At the r2SCAN+U+rVV10 level, BiPdO₃ in C2/c shows a volume of the unit cell (40 atoms) of 512.4 Å³ and a volume per atom of 12.81 Å³.
According to r2SCAN+U, CuCo2F9 in C2 has a volume of the unit cell of 323.3 Å³ and a number of formula units Z of 2.
At the MACE-MPA-0 (machine-learned potential) level, α-TeVO₄ shows a conventional cell volume of 321.3 Å³ and a number of formula units Z of 4.
At the GFN1-xTB (tight binding) level, hexagonal diamond silicon in P6₃/mmc shows a volume of the conventional unit cell (4 atoms) of 88.11 Å³.
According to r2SCAN meta-GGA, alpha-RhBi₂ has a volume of the conventional unit cell (12 atoms) of 298.1 Å³ and a volume per atom of 24.85 Å³.
According to DFT-LDA, BN in P-6m2 has a unit-cell volume (4 atoms) of 34.45 Å³ and a volume per atom of 8.612 Å³.
According to PET-OMat-S (machine-learned potential), Cd₅S₃Se₂ in Immm has a cell volume V (20 atoms) of 439.8 Å³.
At the r2SCAN meta-GGA level, calcium metatantalate (CaTa₂O₆) in P4/mmm shows a unit cell volume of 120.7 Å³ and a number of atoms in the cell of 9.
According to r2SCAN meta-GGA, V₃Ni₂ in Fmmm has a volume of the conventional unit cell of 239.1 Å³ and a number of formula units Z of 4.
At the DFT (PBEsol) level, HfTiAl₆ in P4/mmm shows a unit-cell volume (8 atoms) of 128.2 Å³ and a volume per atom of 16.02 Å³.
At the GFN1-xTB (tight binding) level, In₄GaN₅ in I4/m shows a conventional cell volume (20 atoms) of 272.2 Å³.
At the r2SCAN+D4 level, demicheleite-(Cl) (bismuth sulfochloride) shows a volume of the conventional unit cell of 313.0 Å³, a number of atoms in the cell of 12 and a volume per atom of 26.08 Å³.
At the r2SCAN meta-GGA level, La₃TiBi₅ in P6₃/mcm shows a unit-cell volume (18 atoms) of 541.6 Å³.
At the HSE06 hybrid DFT level, CoAg₇ in Fmmm shows a conventional cell volume (Z = 4) of 551.1 Å³ and a volume per atom of 17.22 Å³.
According to DFT (PBE), LiCuIn₂Te₄ in I4̄ has a conventional cell volume of 520.3 Å³ and a number of formula units Z of 2.
According to PW91, Cs₂PdHgCl₆ in I4/mmm has a unit cell volume of 626.1 Å³, a number of atoms in the cell of 20 and a volume per atom of 31.30 Å³.